formula & symmetry & system & functional & result \\
\hline
(011) Ge(TeO3)2 surface & P2_1/c & outermost layer O, subsurface Te and O, from the bulk band edges & r²SCAN & CBM depth below vacuum 2.5 eV \\
(015) CsMn4AsTe3 surface & Amm2 & - & r²SCAN+rVV10 & E_surf 0.4 J/m^2 \\